Computed values

compound; symmetry; theory; result
Mg2TiHfO6; R3; LAK; "unit cell volume (hexagonal axes) 328.3 Å³; number of formula units Z 3"
HfTi2Ag2NiAl3; Amm2; DFT-HSE06; "unit-cell volume (18 atoms) 292.8 Å³; volume per atom 16.26 Å³"
Mn13Ge2I24; P-3; r2SCAN+U+rVV10; "cell volume 1292 Å³; number of atoms in the cell 39"
h-ScN; -; DFT-r2SCAN; "cell volume 53.57 Å³; number of formula units Z 2"
Cd2STe; R3m; DFT-r2SCAN; "unit cell volume (hexagonal axes) 362.3 Å³; number of formula units Z 3"
BaCaMg; Imma; PET-MAD-S 1.6 (machine-learned potential); "volume of the unit cell 509.9 Å³; number of atoms in the cell 12"
Zn2YIn3Ge2N8; C2; DFT-PBEsol; "unit cell volume 435.1 Å³; number of atoms in the cell 32"
Be2Si2As3P; C2; DFT-r2SCAN; "volume of the unit cell 293.5 Å³; number of formula units Z 2"